Computed values

When beta1-Mg₃In is calculated with r2SCAN, the volume of the unit cell (hexagonal axes) is 1065 Å³ and the number of atoms in the cell is 48.
We ran PET-OMAD-S (machine-learned potential) on cubic potassium sodium rhodium fluoride (K₂NaRhF₆) [No. 225] and found that its unit cell volume is 585.2 Å³, its number of formula units Z is 4 and its volume per atom is 14.63 Å³.
When rock-salt SnSe is calculated with PBE, the unit cell volume (8 atoms) is 226.0 Å³.
We ran PET-OMAD-S (machine-learned potential) on rhombohedral VGe₂Sb [No. 160] and found that its unit-cell volume (hexagonal axes) is 228.9 Å³ and its number of formula units Z is 3.
When tetragonal intermetallic ScZr₂Ir₃ [No. 123] is calculated with r2SCAN, the volume of the conventional unit cell is 104.9 Å³ and the number of atoms in the cell is 6.
We ran r²SCAN+D3(BJ) on AgTe2O5 [C2/c] and found that its unit cell volume (Z = 4) is 476.7 Å³ and its volume per atom is 14.90 Å³.
We ran r2SCAN on rhombohedral Ba₂SnGeO₆ [No. 166] and found that its unit cell volume (hexagonal axes) is 2923 Å³, its number of formula units Z is 21 and its volume per atom is 13.92 Å³.
When B2 RhIn is calculated with optB88-vdW, the volume of the unit cell (Z = 1) is 34.40 Å³ and the volume per atom is 17.20 Å³.
We ran PET-OMat-S+D3(BJ) (machine-learned potential) on trigonal In₄Se₃S [No. 156] and found that its unit cell volume is 228.1 Å³ and its number of formula units Z is 1.
We ran r2SCAN on monoclinic intermetallic Y₃Cu₃Al [No. 12] and found that its volume of the conventional unit cell (28 atoms) is 584.6 Å³.
We ran HSE06 on monoclinic ordered Mg₀.₈Hg₀.₂S₀.₄Te₀.₆ [No. 8] and found that its unit cell volume is 585.4 Å³, its number of atoms in the cell is 20 and its volume per atom is 29.27 Å³.
We ran r²SCAN+U on tetragonal FeClF₂ [No. 123] and found that its cell volume is 70.40 Å³ and its number of atoms in the cell is 4.
We ran MACE-MPA-0 (machine-learned potential) on MgSnN2 [P3m1] and found that its unit-cell volume (Z = 1) is 58.01 Å³.
We ran r2SCAN on monoclinic barium molybdenum oxide (BaMoO₄) [No. 11] and found that its cell volume (Z = 2) is 207.0 Å³.
When C16 Zr₂Rh is calculated with r2SCAN, the cell volume V (12 atoms) is 238.6 Å³.
When orthorhombic intermetallic Ni₁₄IrSn [No. 38] is calculated with r2SCAN, the unit cell volume (Z = 2) is 366.4 Å³.
We ran PBEsol on monoclinic cadmium tantalum oxide (CdTa₂O₆) [No. 12] and found that its volume of the unit cell (Z = 2) is 240.0 Å³ and its volume per atom is 13.33 Å³.
We ran MACE-MPA-0 (machine-learned potential) on monoclinic Cd₂Bi₂S₄IBr [No. 8] and found that its volume of the unit cell is 550.8 Å³ and its number of formula units Z is 2.
We ran r²SCAN+D3(BJ) on monoclinic chromium vanadium sulfide (CrV₂S₆) [No. 12] and found that its unit cell volume is 303.4 Å³ and its number of formula units Z is 2.
When monoclinic intermetallic CaAuInGa [No. 12] is calculated with PBEsol, the unit cell volume is 337.6 Å³ and the number of atoms in the cell is 16.
We ran r2SCAN on trigonal cesium lanthanum oxide (CsLaO₂) [No. 164] and found that its unit cell volume is 180.5 Å³ and its number of formula units Z is 2.
When monoclinic intermetallic BaAu₂In₅ [No. 12] is calculated with r2SCAN, the unit-cell volume (16 atoms) is 410.7 Å³ and the volume per atom is 25.67 Å³.
When SiS2-type BeCl₂ is calculated with r²SCAN+D3(BJ), the unit cell volume (Z = 4) is 259.1 Å³.
We ran r²SCANh on tetragonal Cu₄Mg₈Al₃GeSe₁₆ [No. 111] and found that its cell volume (Z = 2) is 1545 Å³ and its volume per atom is 24.14 Å³.